Computed values

Zr2Se3 [#12] by r2SCAN+rVV10 => net moment 0.00 μB/formula unit